The H$_{\mathrm{O}}$ defect in O$_{75}$W$_{25}$ glass (averaged over sites, E$_{F}$ = E$_{VBM}$, relative to H$_{2}$ and O$_{2}$ molecules) was studied in hybrid DFT (HSE06) (remark: this method failed its lab check; a learned potential made the glass; the carrier often lies away from the defect), where its defect formation energy E$_{f}$ in the -1 charge state equals 7.24 eV.